First-principles data

N on Ge's site in GeSi3 [P-4m2] was studied in r2SCAN with HSE06 band edges, where its trap level E_t − E_v (+1/0) equals 0.23 eV, its trap depth E_c − E_t (+1/0) equals 0.69 eV, its trap level E_t − E_v (0/−1) equals 0.81 eV and its trap depth E_c − E_t (0/−1) equals 0.11 eV.